Y₀.₅Bi₀.₅Al₀.₅In₀.₅O₃/CaSnO₃ interface, coherently strained to (001)-oriented SrTiO₃; a dielectric-dependent hybrid + SOC (remark: this method failed a lab check: barrier for electrons); Ec(CaSnO₃) - Ec(Y₀.₅Bi₀.₅Al₀.₅In₀.₅O₃): -0.719 eV